{"compound": "LaZnIn3", "space_group": "I4mm", "method": "DFT-r2SCAN", "magnetic moment [μB per formula unit]": 0.00}
{"compound": "NaBaLaTe3", "space_group": "Cmcm", "method": "DFT-PBE", "magnetic moment [μB per formula unit]": 0.00}
{"compound": "Ruddlesden-Popper Sr2TiO4", "space_group": "I4/mmm", "method": "PBE0", "magnetic moment per formula unit [μB]": 0.00}
{"compound": "orthorhombic AgInS2", "method": "DFT-HSE06", "net magnetic moment [μB per formula unit]": 0.00}